First-principles data

GaSi₃C₃N (space group Pm)
functional: r²SCAN
number of electrons in occupied 4s states per Ga atom: 0.7
VBM-referenced center of mass of the occupied Ga 4s partial DOS: -6.67 eV
number of electrons in occupied 4p states per Ga atom: 1.1
VBM-referenced center of mass of the occupied Ga 4p partial DOS: -3.74 eV
number of electrons in occupied 3p states per Si atom: 1.6
VBM-referenced center of mass of the occupied Si 3p partial DOS: -4.89 eV